Calculated properties

formula, space group, system, method, remark, result
rutile MoO2, P42/mnm, -, DFT-r2SCAN, -, lowest ω_opt(Γ) (< 0 if imaginary) 160.1 cm⁻¹
Ga2AlP2Sb, No. 119, -, PBEsol+D3(BJ), -, lowest ω_opt(Γ) (< 0 if imaginary) 59.03 cm⁻¹
Ta4Mo3W, P4/mmm, -, PET-OMAD-S (machine-learned potential), -, lowest ω_opt(Γ) (< 0 if imaginary) 48.20 cm⁻¹
Sr2Mg2SiGe, No. 99, -, PET-OMAD-S (machine-learned potential), -, lowest ω_opt(Γ) (< 0 if imaginary) 94.81 cm⁻¹
Rb4HFBr2, No. 10, -, DFT-r2SCAN, -, lowest ω_opt(Γ) (< 0 if imaginary) 37.42 cm⁻¹; mean high-frequency relative permittivity 2.432; mean long-wavelength refractive index 1.559
Nb4Ni4SiGe3, I4mm, -, SevenNet-0 (machine-learned potential), -, lowest ω_opt(Γ) (< 0 if imaginary) 56.86 cm⁻¹
HfCuAl, No. 71, -, PET-OMAD-S (machine-learned potential), -, lowest ω_opt(Γ) (< 0 if imaginary) -41.27 cm⁻¹
AlCl3 (aluminum chloride), No. 148, external pressure of 4.5 GPa, CHGNet 0.3.0+D3(BJ) (machine-learned potential), -, lowest ω_opt(Γ) (< 0 if imaginary) 123.9 cm⁻¹
D03-ordered triiron aluminide, -, +3.6% equibiaxial strain in (111), DFT-PBEsol, -, lowest ω_opt(Γ) (< 0 if imaginary) 175.3 cm⁻¹
RuPb2, I4/mcm, -, DFT-HSE06, -, lowest ω_opt(Γ) (< 0 if imaginary) 61.29 cm⁻¹
HfTaRh6, No. 123, -, PET-OMat-S (machine-learned potential), -, lowest ω_opt(Γ) (< 0 if imaginary) 106.8 cm⁻¹
LaLiSTe, No. 166, +1.5% equibiaxial strain in (10-10), DFT-r2SCAN, -, lowest ω_opt(Γ) (< 0 if imaginary) 52.61 cm⁻¹
hexagonal close-packed titanium, -, applied [11-20]–[1-100] shear of +3%, PET-OMat-S (machine-learned potential), -, lowest ω_opt(Γ) (< 0 if imaginary) 102.0 cm⁻¹
SrV2PdSe8, No. 147, -, DFT-PBEsol, -, lowest ω_opt(Γ) (< 0 if imaginary) 37.22 cm⁻¹
PtN2O2, No. 166, external pressure of 1 GPa, HSE06+D3, -, lowest ω_opt(Γ) (< 0 if imaginary) 57.39 cm⁻¹
AgSnSb, No. 216, uniaxial strain ε = +2.25% along [001], DFT (LDA), doubtful, lowest ω_opt(Γ) (< 0 if imaginary) 64.03 cm⁻¹
TaV2Ru, No. 216, -, DFT-PBEsol, -, lowest ω_opt(Γ) (< 0 if imaginary) 204.7 cm⁻¹; electron-phonon coupling parameter 0.235; mean free path le of conduction electrons at 300 K 11.54 nm
LiSO3F, C2/m, +0.75% biaxial strain in the (001) plane, r2SCAN+D3(BJ), -, lowest ω_opt(Γ) (< 0 if imaginary) 17.92 cm⁻¹
D03 Fe3Ga, No. 225, applied [001]–[110] shear of +2.25%, SevenNet-l3i5 (machine-learned potential), -, lowest ω_opt(Γ) (< 0 if imaginary) 144.7 cm⁻¹
Ba2Bi2O7, Imma, -, DFT-HSE06, -, lowest ω_opt(Γ) (< 0 if imaginary) 39.64 cm⁻¹
NaICl2, R-3m, -, PET-OMat-S (machine-learned potential), -, lowest ω_opt(Γ) (< 0 if imaginary) -69.53 cm⁻¹
CsK2BiF6, R3, -, DFT-HSE06, -, lowest ω_opt(Γ) (< 0 if imaginary) 55.35 cm⁻¹
Rh2CuAl, No. 225, -, DFT-HSE06, -, lowest ω_opt(Γ) (< 0 if imaginary) 192.3 cm⁻¹
IrPS, No. 198, uniaxial strain ε = +3.6% along [001], DFT-HSE06, -, lowest ω_opt(Γ) (< 0 if imaginary) 136.8 cm⁻¹
CsMgSbBr6, No. 149, -, BEEF-vdW, -, lowest ω_opt(Γ) (< 0 if imaginary) 24.76 cm⁻¹
MgInAlTe4, No. 82, -, DFT-PBEsol, -, lowest ω_opt(Γ) (< 0 if imaginary) 51.64 cm⁻¹; mean high-frequency relative permittivity 8.567; mean long-wavelength refractive index 2.927; birefringence (ne − no) -0.015
TaNb5N6, No. 189, -, DFT-PBEsol, -, lowest ω_opt(Γ) (< 0 if imaginary) 163.5 cm⁻¹; phonon-induced electrical resistivity parallel to the basal plane at 300 K 20.96 micro-ohm cm; phonon-limited resistivity along the c axis at 300 K 14.34 micro-ohm cm; electron-phonon coupling parameter 0.187; mean free path le of conduction electrons at 300 K 13.64 nm
ScAlN2, R-3m, -, DFT-PBEsol, -, lowest ω_opt(Γ) (< 0 if imaginary) 217.2 cm⁻¹; average κL at 300 K 27.70 W/mK; in-plane (⊥ c) lattice thermal conductivity at 300 K 27.77 W/mK; c-axis component of the lattice thermal conductivity tensor at 300 K 27.57 W/mK; directionally averaged lattice thermal conductivity at 300 K without isotope scattering 27.70 W/mK
Ta3W2V, No. 123, -, vdW-DF3-opt1, -, lowest ω_opt(Γ) (< 0 if imaginary) 64.74 cm⁻¹
α-ThSi2-type LaGe2, I41/amd, +0.5% uniaxial strain along [001], DFT-r2SCAN, -, lowest ω_opt(Γ) (< 0 if imaginary) 59.30 cm⁻¹
K2WOCl5, No. 107, -, DFT-PBEsol, -, lowest ω_opt(Γ) (< 0 if imaginary) -41.48 cm⁻¹
Hf2NbC3, No. 164, "uniaxial strain ∥ [0001]: +1.6%, transverse dimensions constant", DFT-PBEsol, -, lowest ω_opt(Γ) (< 0 if imaginary) 115.6 cm⁻¹